DFT results

Sc3Fe2Ga6 (Pnma); r2SCAN meta-GGA; E_above_hull 31 meV/atom; atomisation energy per atom 3.98 eV/atom; DOS at E_F 0.45 per eV per atom; band value of the electronic specific heat coefficient 11.6 mJ/(mol K²); density 6.21 g/cm3
orthorhombic NbY3O7 (C2221, #20); r2SCAN meta-GGA; C_V at 50 K 32 J/(mol K); C_V at 100 K 91 J/(mol K); C_V at 200 K 175 J/(mol K); C_V at 298 K 217 J/(mol K); C_V at 600 K 256 J/(mol K); C_V at 1000 K 267 J/(mol K)
cubic CeBa6O8 (Fm-3m, #225); a learned potential, quasi-harmonic to first order, at constant pressure, on a structure that the potential relaxed and DFT didn't; MLIP-predicted specific heat at constant pressure at 300 K 344 J/(mol K)
tetragonal InPd2Er2 (P4/mbm, #127); r2SCAN meta-GGA; E_above_hull 0.0 meV/atom; DOS at E_F 0.46 per eV per atom; band value of the electronic specific heat coefficient 5.40 mJ/(mol K²); density 10.37 g/cm3
tetragonal BTaO4 (I41/amd, #141); r2SCAN meta-GGA; lowest optical phonon frequency at Γ (imaginary shown as negative) 162.5 cm-1; mean coefficient of linear thermal expansion at T = 300 K 2.909 ppm/K; basal-plane linear expansion coefficient α_⊥ at 300 K 2.962 ppm/K; CTE ∥ c at 300 K 2.802 ppm/K; mean Gruneisen parameter ⟨γ⟩ (300 K) 0.930; C_p at 300 K 89.16 J/(mol K)
trigonal Nb3TiC2As2 (P3m1, #156); r2SCAN meta-GGA; atomisation energy per atom 6.46 eV/atom; DOS at E_F 0.26 per eV per atom; band value of the electronic specific heat coefficient 4.88 mJ/(mol K²); density 7.38 g/cm3
tetragonal SnV2 (I4/mmm, #139); PBEsol+DMFT; electronic heat capacity coefficient 6.837 mJ/(mol K²)
YAuIn3 (I4mm); r2SCAN meta-GGA; E_above_hull 113 meV/atom; atomisation energy per atom 3.40 eV/atom; DOS at E_F 0.23 per eV per atom; band value of the electronic specific heat coefficient 2.65 mJ/(mol K²); density 8.61 g/cm3; formation energy with SOC -0.471 eV/atom